We ran GGA-PBEsol on RuFe2Ni3 (P4/mmm) (remark: another spin order may be lower) and found that its net moment is 7.05 μB/formula unit.